Calculations on a (1 1 1)-oriented YPt3P surface (P4mm, tetragonal) with r2SCAN (remark: on the Pt side of (111), with the saddle 0.75 eV below the gas) yield a r2SCAN E_act for surface dissociation of H2S (gas-phase initial state) of 0.00 eV.

Calculations on a (1 0 1)-oriented beta1-NiZn surface (P4/mmm, tetragonal) with r2SCAN (remark: on (101), with the saddle 0.32 eV below the gas) yield a r2SCAN E_act for surface dissociation of H2S (gas-phase initial state) of 0.00 eV.